First-principles data

Compound	Space group	System	Functional	Remark	CBM effective mass [mₑ]
Sr2GeO4	I4/mmm	-	DFT-r2SCAN	-	0.41
Li4MnCl6F	I-4m2	-	r²SCAN+U	-	1.20
Ca1 N2 Sn1	Pna21	-	DFT-r2SCAN	-	0.30
C8H16B2CaN4	Ccce	-	r²SCAN+rVV10	-	3.60
In3 Na3 O8 Tc1	R-3m	-	DFT-r2SCAN	-	0.52
Cd2 Mg1 S6 Zn3	P3m1	-1% biaxial strain in the (11-20) plane	DFT-PBEsol	-	0.16
Cl3 H1 Rb4	Cmmm	-	r²SCAN+rVV10	-	1.20
S1 Se1 Sr6 Te4	C2/m	-	rMS-RPBEl	doubtful	0.38
K2NiF4-type strontium orthotitanate	-	+3% shear strain between [110] and [001]	SOGGA11	doubtful	0.67
Ca1 Ga2 O6 Si1	C2/c	-	DFT-r2SCAN	-	0.44
C1 Li2 S3	P21/m	-	DFT-r2SCAN	doubtful	1.12
C4 Si3 Zr1	Amm2	-	DFT-PBEsol	-	0.46
C1 Cu1 N1 O1	P21/m	-0.75% biaxial strain in the (001) plane	HSE06+D3	-	1.25
Cl6 Cs1 Hg1 V1	C2	-	r²SCAN+U+rVV10	-	17.00
Cs1 K1 O1	R3m	-	r²SCAN+rVV10	-	0.39
Ag3 As2 Cs3	R-3m	-	MVS	-	0.43
Ge1 Li2 S4 Zn1	Aem2	-	BEEF-vdW	doubtful	0.83
C2H8N2	P21/c	at 1 GPa	r²SCAN+D4	-	0.60
ZnIn2HfO6	R3	-	rMS-RPBEl	-	0.27
Ag1 Au1 B1 In1 S4	I-4	-	DFT-PBEsol	-	0.12
C4H5BrClN3	P-1	at 0.5 GPa	PBEsol+D3(BJ)	doubtful	4.97
Nb1 O5 Ta1	Pm	+1.6% biaxial strain in the (001) plane	DFT-r2SCAN	doubtful	0.49
Ba1 Er1 N4 Re1	P21/m	-	DFT-r2SCAN	-	1.70
Cd4SbAsI2	I-4	-	DFT-r2SCAN	-	0.11
F6 Pb1 Pd1	R-3	-	DFT-HSE06	doubtful: it relaxed to a cell whose proportions differ from the given one's by over 8%	0.85
C10H2I2O2S2	P21/c	at 1.5 GPa	r²SCAN+D4	-	2.27
B2 Cd1 O6 Ti1	R-3	-	DFT-HSE06	-	1.94
CsAcO2	R-3m	-	DFT-r2SCAN	-	0.56
KNa3Al4Se6	C2/m	-	r²SCAN+rVV10	-	0.54
TlSrF3	R3c	-	DFT-r2SCAN	-	0.57
LiInS2 (lithium thioindate)	Pna21	-	DFT-r2SCAN	-	0.35
ZnAl2Se4 (zinc aluminum selenide)	Pm	-	r²SCAN+rVV10	-	0.20